First-principles data

Compound; Symmetry; Theory; Result
CoNiPt2; Cmmm; r²SCAN; "electronic density of states N(E_F) with SO coupling 0.73 per eV per atom; E_coh with spin-orbit coupling 5.00 eV/atom"
FePt6Cu2; P42/mnm; r²SCAN; "magnitude of the Fe spin magnetic moment with spin-orbit coupling 3.49 μ_B; magnitude of the Pt spin magnetic moment with spin-orbit coupling 0.20 μ_B; net μ_spin (SOC) 4.66 μB per formula unit"